Calculated properties

AlZn3Ag4 (P4/mmm, tetragonal) was studied in DFT-r2SCAN, where its E_hull equals 31 meV per atom, its cohesive energy per atom equals 2.46 eV per atom, its N(EF) equals 0.22 per eV per atom, its unenhanced Sommerfeld coefficient γ equals 4.08 mJ/(mol K²) and its calculated density equals 8.67 g/cm³.
Within DFT-r2SCAN, Mg14VSn (Amm2) is found to have an E_hull of 60 meV per atom, a cohesive energy per atom of 1.98 eV per atom, a N(EF) of 0.36 per eV per atom, an unenhanced Sommerfeld coefficient γ of 13.6 mJ/(mol K²), a calculated density of 2.42 g/cm³ and a formation energy per atom including spin-orbit coupling of 0.011 eV per atom.